Computed values

Li3In2 in P-3m1, #164
functional: vdW-DF-cx
unit cell volume (Z = 1): 103.5 Å³
volume per atom: 20.69 Å³

NaAu5 in P6/mmm, #191
functional: DFT (r2SCAN)
unit cell volume: 122.9 Å³
number of atoms in the cell: 6

Ca2MgBi2 in P21/c
functional: r2SCAN+rVV10
unit cell volume: 624.4 Å³
number of atoms in the cell: 20
volume per atom: 31.22 Å³

NaCl-type terbium monoselenide
functional: MACE-MPA-0 (machine-learned potential)
unit cell volume (8 atoms): 193.4 Å³
volume per atom: 24.17 Å³

LiLaTl in P-62m, #189
functional: DFT (r2SCAN)
unit cell volume: 248.9 Å³
number of atoms in the cell: 9

Au2TiMoO6 in P4/mmm
functional: MACE-MPA-0 (machine-learned potential)
unit cell volume: 124.2 Å³
number of formula units Z: 1
volume per atom: 12.42 Å³

Sr3Y8CuF32 in P1, #1
functional: r2SCAN0
unit cell volume (Z = 1): 571.6 Å³

GeInSbSe in P3m1
functional: BEEF-vdW
unit cell volume (4 atoms): 128.4 Å³

ZrPtSn2S8 in C2/m, #12
functional: DFT (PBEsol)
unit cell volume: 531.5 Å³
number of formula units Z: 2

CsI3 in R-3m
functional: DFT (r2SCAN)
unit cell volume (hexagonal axes, Z = 3): 908.9 Å³

ScHfTi6 in Amm2, #38
functional: DFT (PBEsol)
unit cell volume (16 atoms): 287.3 Å³

Pb4SSeTe2 in Imm2, #44
functional: PET-OMAD-S (machine-learned potential)
unit cell volume: 974.8 Å³
number of formula units Z: 4

Mg2PbMnO6 in R3, #146
functional: DFT (PBEsol)
unit cell volume (hexagonal axes, 30 atoms): 322.9 Å³
volume per atom: 10.76 Å³

rubidium iodide in F-43m, #216
functional: DFT (PBEsol)
unit cell volume (Z = 4): 548.3 Å³

Zr3Ir2CuZn2Al in Amm2, #38
functional: DFT (r2SCAN)
unit cell volume: 302.4 Å³
number of formula units Z: 2
volume per atom: 16.80 Å³

PtPdSe2S2 in P21, #4
functional: rev-vdW-DF2
unit cell volume (12 atoms): 251.8 Å³
volume per atom: 20.98 Å³

Cu6InSn in P-6m2
functional: HISS
unit cell volume: 113.7 Å³
number of formula units Z: 1

Rb2TaSBr5 in I4mm
functional: rev-vdW-DF2
unit cell volume (Z = 2): 570.4 Å³
volume per atom: 31.69 Å³

YTc2Si2 in I4/mmm, #139
functional: DFT (r2SCAN)
unit cell volume: 170.8 Å³
number of atoms in the cell: 10

Ir7Cu in Fm-3m, #225
functional: WC
unit cell volume: 446.1 Å³
number of atoms in the cell: 32

MgPbO2 in P4mm, #99
functional: vdW-DF-cx
remark: doubtful: it relaxed to a cell whose proportions differ from the given one's by over 8%
unit cell volume: 65.62 Å³
number of atoms in the cell: 4

Ba3Al2Si2 in Immm, #71
functional: DFT (PBEsol)
unit cell volume: 422.4 Å³
number of atoms in the cell: 14

LiAgB2O4 in I-4
functional: vdW-DF3-opt1
unit cell volume (Z = 2): 135.5 Å³

Ga2Al4As6H in P1
functional: r2SCAN+rVV10
unit cell volume: 555.6 Å³
number of atoms in the cell: 26
volume per atom: 21.37 Å³